First-principles data

r2SCAN meta-GGA gives hexagonal hafnium silicide (Hf5Si3) (P63/mcm) an average formation energy E_f for a vacancy set of 2.26 eV. r2SCAN+rVV10 predicts that Ho2RhCu (P21/m) has an average formation energy E_f for a vacancy set of 1.44 eV. r2SCAN meta-GGA gives hexagonal Sc-Fe-Co compound Sc4Fe3Co5 (P-6m2) an average formation energy E_f for a vacancy set of 2.08 eV. r2SCAN meta-GGA predicts that rhombohedral La-Zn-Al compound La2Zn12Al5 (R-3m) has an average formation energy E_f for a vacancy set of 0.35 eV.